1. intermetallic Y4MgAuZn2 [No. 166]: r2SCAN L* 77, redness (a*) -1, CIE 1976 b* coordinate -1, CIE 1976 a,b chroma 1
2. intermetallic ScMgNiGa [No. 216]: r2SCAN L* 68, redness (a*) 2, CIE 1976 b* coordinate 2, CIE 1976 a,b chroma 3
3. Pt2Cu3Zn8 [C2/m]: r2SCAN L* 83, redness (a*) 5, CIE 1976 b* coordinate 11, CIE 1976 a,b chroma 12
4. BaSrGe3 [Cmmm]: r2SCAN L* 67, redness (a*) 2, CIE 1976 b* coordinate 0.00, CIE 1976 a,b chroma 2
5. tantalum aluminum phosphide (Ta5AlP2) [No. 140]: r2SCAN L* 79, redness (a*) -2, CIE 1976 b* coordinate 5, CIE 1976 a,b chroma 5
6. gadolinium magnesium germanide (Gd2MgGe2) [No. 127]: r2SCAN L* 74, redness (a*) -1, CIE 1976 b* coordinate 2, CIE 1976 a,b chroma 2
7. lanthanum gold nitride (La6Au3N2) [No. 139]: r2SCAN L* 74, redness (a*) 1, CIE 1976 b* coordinate 17, CIE 1976 a,b chroma 17
8. intermetallic SrLaAg2 [No. 225]: r2SCAN L* 70, redness (a*) 15, CIE 1976 b* coordinate -5, CIE 1976 a,b chroma 16
9. tin niobium selenide (SnNbSe2) [No. 187]: r2SCAN L* 70, redness (a*) 4, CIE 1976 b* coordinate -2, CIE 1976 a,b chroma 5
10. La5AsS5 [C2/m]: r2SCAN+rVV10 L* 49, redness (a*) -9, CIE 1976 b* coordinate -7, CIE 1976 a,b chroma 11
11. NbS2 (niobium disulfide) [No. 166]: r2SCAN+rVV10 L* 66, redness (a*) 4, CIE 1976 b* coordinate 24, CIE 1976 a,b chroma 24
12. manganese nickel silver nitride (MnNi2AgN) [No. 123]: r2SCAN L* 75, redness (a*) 6, CIE 1976 b* coordinate 7, CIE 1976 a,b chroma 9